| crystal | symmetry | system | theory | remark | result | experiment |
|---|---|---|---|---|---|---|
| melt-quenched amorphous Ge–Si–As–Te (14 at.% Ge, 14 at.% Si, 8 at.% As and 64 at.% Te) | - | - | r2SCAN+rVV10 | a learned potential made the glass | material density 4.952 g cm⁻³; tensile modulus 19.697 GPa; mean coordination number 2.673; mean nearest-neighbour bond distance 2.604 Å; ΔEf 0.049 eV atom⁻¹ | - |
| La2Rh5Zn12 | R-3m | - | r²SCAN | - | per-atom electron population of the occupied La(5d) states 2.8; occupied La 5d band centre relative to EF -2.31 eV; per-atom electron population of the occupied La(4f) states 0.2; occupied La 4f band centre relative to EF -1.75 eV; per-atom electron population of the occupied Rh(4d) states 8.6; occupied Rh 4d band centre relative to EF -2.46 eV | - |
| gamma-TiCu | P4/nmm | - | MS1 | - | density of states within about 0.2 eV of the Fermi energy 0.587 states/eV per atom; mean magnitude of the group velocity on the Fermi surface 3.814 10⁵ m/s | - |
| barium zirconium oxide Ba3Zr2O7 | I4/mmm | - | r²SCAN | - | specific isochoric heat capacity cv at T = 298 K 0.360 kJ/(kg K) | - |
| WVS2Se2 | P3m1 | - | HSE06+D3(BJ) | - | net magnetization 0.17 μB/atom | - |
| intermetallic Mg3IrGa | Pmmn | - | r²SCAN | - | ρλ figure of merit along the worst transport axis 18.2 ×10⁻¹⁶ Ω m² | - |
| MgNi3B2 | P6422 | holes | r2SCAN+SOC | The undoped crystal's own electrons and holes change the coefficient by 10 μV/K or more up to 10²¹ per cm³ at 300 K, up to 10²¹ at 600 K and up to 10²¹ at 900 K, and the second set's often at heavier doping and lower temperature too. Those values hang on the overlap, and on giving electrons and holes the same relaxation time. r2SCAN can close a real gap | maximum PF/τ at 300 K 14 ×10¹⁰ W/(m K² s); maximum PF/τ at 600 K 21 ×10¹⁰ W/(m K² s); maximum PF/τ at 900 K 13 ×10¹⁰ W/(m K² s) | - |
| rock-salt KBr | Fm-3m | - | GW (G0W0 from r2SCAN) | - | computed band gap 6.95 eV | band gap 7.4 eV (rock salt, mostly low-temperature values) |
| SiH4 | C2/c | - | HSE06+BSE | - | binding energy Eb of the lowest-energy direct exciton 1.749 eV; first bright exciton energy EX 6.228 eV; strong-absorption onset (α = 10 μm⁻¹) 6.093 eV; optical reflectivity at a wavelength of 589 nm 6.479 %; refractive index at 589 nm 1.683 | - |
| Rb2Pd3P2 | C2 | - | r2SCAN+rVV10 | - | volume-normalized absorption cross section of a small nanosphere in water (400–700 nm) 21 μm²/μm³; volume-normalized absorption cross section of a small nanosphere in water (700–1350 nm) 6.6 μm²/μm³ | - |
| melt-quenched amorphous aluminum-nitrogen (50 at.% Al and 50 at.% N) | - | C interstitial, site-averaged | HSE | this method failed its lab check in oxides; a learned potential made the glass | Hubbard correlation energy U_eff of the center with charge +2 2.01 eV; Hubbard correlation energy U_eff of the center with charge +1 -0.09 eV; Hubbard correlation energy U_eff of the center with charge 0 0.57 eV; Hubbard correlation energy U_eff of the center with charge -1 0.17 eV; Hubbard correlation energy U_eff of the center with charge -2 0.80 eV | - |
| Ba2AsSe3Br | Pnma | Se on the As site, in the growth regime where the defect forms most readily | r2SCAN+rVV10 with HSE06 band edges | further charges may be stable | formation energy (charge +1, Fermi level at VBM) -0.18 eV; formation energy (charge 0, Fermi level at VBM) 1.00 eV; formation energy (charge -1, Fermi level at VBM) 2.33 eV; formation energy (charge -2, Fermi level at VBM) 4.41 eV; formation energy (charge -3, Fermi level at VBM) 6.35 eV | - |
| Rb3BAs2 | C2/c | - | r2SCAN and r2SCAN+rVV10 | - | maximum polar LO phonon wavenumber 1025 1/cm | - |
| aluminum carbide Al3C2 | P-3m1 | - | r²SCAN | - | enthalpy of formation -0.17 eV atom⁻¹ | - |
| barium palladium uranium sulfide Ba2PdUS5 | Cmc21 | - | r2SCAN+rVV10 | - | electronic density of states N(EF) with SO coupling 0.47 per eV per atom | - |
| potassium lutetium selenide KLu5Se8 | C2/m | - | r2SCAN+SOC | - | spin-orbit split-off energy 0.40 eV; spin-orbit-induced spin splitting in the valence band 0.00 meV; spin-splitting parameter α of the valence band 0.00 eV Å; conduction-electron spin splitting 0.00 meV; linear spin-splitting coefficient of the conduction band 0.00 eV Å | - |
| VSiTe3 | P-1 | - | r2SCAN+rVV10 | - | magnetic moment at the V site 2.10 μ_B | - |
| lanthanum rhodium gallium antimonide LaRh2GaSb | P4/nmm | - | r²SCAN | - | Sb-5p N(EF) per eV per Sb atom 0.47 | - |
| intermetallic W7Ag | Cmmm | (100) facet, film thickness 7.9 Å | HISS | - | density of states within about 0.2 eV of the Fermi energy 0.538 states/eV per atom | - |
| strontium lanthanum oxide Sr2La2O5 | Cmcm | - | r²SCAN | - | D_calc 5.62 g cm⁻³; decomposition energy ΔEd (compound minus competing phases) 57 meV atom⁻¹; atomisation energy per atom 6.16 eV atom⁻¹ | - |
| tetragonal HfO2(001)/HgF2(100) junction | - | - | r2SCAN+rVV10 | - | ideal work of separation 1.99 J/m^2; minimum atom–atom distance between film and substrate 2.10 Å; interface dipole (ID) 0.124 eV | - |
| AlGa4NP4 | R3m | (0001)-plane biaxial strain: -3% | r²SCAN | - | cell volume per atom 17.4 A^3/atom | - |
| CeSiI | P-3m1 | - | r2SCAN+rVV10 | - | layer height h from lowest to highest nucleus 8.34 Å; relaxation strain of the exfoliated layer 0.2 %; centre-to-centre layer separation in the crystal 11.76 Å; closest interlayer contact distance 4.18 Å | - |
| hafnium niobium carbide Hf5NbC6 | C2/m | - | r2SCAN, for the best-conducting or the mean polarisation | above a zero of ε1 at 1.13 eV that is too damped to count | energy of the lowest-lying plasmon mode for the most conducting or the mean polarization 16.85 eV | - |